DFT results

PET-OMAD-S (machine-learned potential) gives LiBaB₃S₆ (space group Cc) a conventional cell volume of 958.7 Å³ and a number of atoms in the cell of 44.
MACE-MPA-0 (machine-learned potential) predicts that FeCoPtNi (space group Pmmm) has a unit cell volume of 50.42 Å³ and a number of formula units Z of 1.